{"formula": "Ca2HfNb4O9", "sg": "P4/mmm, tetragonal", "xc": "r²SCAN", "volume of the conventional unit cell [Å³]": 207.2, "number of formula units Z": 1}
{"formula": "Si2GeO6", "sg": "C2", "xc": "GGA-PBE", "volume of the conventional unit cell [Å³]": 243.8, "number of atoms in the cell": 18}